Computed values

Compound; Symmetry; Case; Functional; Remark; Electronic heat capacity coefficient [mJ/(mol K²)]
FeSi2; Fmmm; -; PBEsol+DMFT; -; 18.723
MoW2Se3Te3; P3m1; -; PBEsol+DMFT; -; 6.921
Ta5Nb2; I4/mmm; -; PBEsol+DMFT; -; 24.213
BaNiAuP; P4/nmm; -; PBEsol+DMFT; -; 7.564
FeCo5; P-62m; -; PBEsol+DMFT; -; 72.06
SrNiGe2; Cmcm; (001) surface, 4.2 Å film; PBEsol+DMFT; -; 8.940
VWGe2Si2; C2/m; -; PBEsol+DMFT; -; 5.556
Ti2Co7; -; (001)-oriented film, thickness ≈ 12 Å; PBEsol+DMFT; -; 88.200
TaWMo2N4; P-3m1; at 6 GPa; PBEsol+DMFT; -; 6.904
LuNi; Pnma; -; PBEsol+DMFT; -; 3.286
Ti6In2N; P-3m1; -; PBEsol+DMFT; -; 38.736
MnAl2Sn; P63/mmc; -; PBEsol+DMFT; -; 8.424
CrAl2; P6/mmm; -; PBEsol+DMFT; -; 9.969
Zr5VAu2; P-4m2; -; PBEsol+DMFT; not the ground state; 44.928
ScRuCuSn; F-43m; -; PBEsol+DMFT; -; 7.660
FeGa4Al; I4/mcm; -; PBEsol+DMFT; -; 14.892